With r2SCAN+U, we obtain for CrAl2La3O9 (space group P-3m1) a V_zz(Al) of 0.033 ×10²¹ V/m², an EFG asymmetry (Al) of 0.05, an Al quadrupolar coupling constant C_Q (absolute value) of 0.118 MHz, a highest-frequency Al NQR line of 0.036 MHz, a V_zz(Cr) of -0.091 ×10²¹ V/m² and an EFG asymmetry (Cr) of 0.27.
Calculations on LuHCl2 (space group P63/mmc) with r2SCAN+rVV10 yield a V_zz(Lu) of 13.3 ×10²¹ V/m², an EFG asymmetry (Lu) of 0.00, a Lu quadrupolar coupling constant C_Q (absolute value) of 1126 MHz, a highest-frequency Lu NQR line of 241 MHz, a V_zz(H) of -0.63 ×10²¹ V/m² and an EFG asymmetry (H) of 0.00.
Calculations on NbTaScO6 (space group P42nm) with r2SCAN yield a V_zz(Sc) of 2.56 ×10²¹ V/m², an EFG asymmetry (Sc) of 0.91, a Sc quadrupolar coupling constant C_Q (absolute value) of 13.6 MHz, a highest-frequency Sc NQR line of 2.66 MHz, a V_zz(Ta) of 15.5 ×10²¹ V/m² and an EFG asymmetry (Ta) of 0.22.
With r2SCAN, we obtain for Ta2La2SrN6 (space group I4/mmm) a V_zz(Sr) of -4.03 ×10²¹ V/m², an EFG asymmetry (Sr) of 0.00, a Sr quadrupolar coupling constant C_Q (absolute value) of 29.7 MHz, a highest-frequency Sr NQR line of 4.95 MHz, a V_zz(La) of -14.8 ×10²¹ V/m² and an EFG asymmetry (La) of 0.00.
Calculations on Np3Se4 (space group I-43d) with r2SCAN yield a V_zz(Se) of 3.34 ×10²¹ V/m² and an EFG asymmetry (Se) of 0.36.
With r2SCAN, we obtain for ZnPd2Zr3 (space group P4/mmm) a V_zz(Pd) of -5.09 ×10²¹ V/m², an EFG asymmetry (Pd) of 0.00, a Pd quadrupolar coupling constant C_Q (absolute value) of 81.2 MHz, a highest-frequency Pd NQR line of 24.4 MHz, a V_zz(Zn) of 1.33 ×10²¹ V/m² and an EFG asymmetry (Zn) of 0.00.
With r2SCAN, we obtain for PtSr8Si2O14 (space group C2) a V_zz(Si) of -0.63 ×10²¹ V/m² and an EFG asymmetry (Si) of 0.20.
With r2SCAN, we obtain for Zr2ZnGe (space group P21/m) a V_zz(Zn) of 3.44 ×10²¹ V/m², an EFG asymmetry (Zn) of 0.56, a Zn quadrupolar coupling constant C_Q (absolute value) of 10.1 MHz, a highest-frequency Zn NQR line of 2.88 MHz, a V_zz(Ge) of -1.89 ×10²¹ V/m² and an EFG asymmetry (Ge) of 0.76.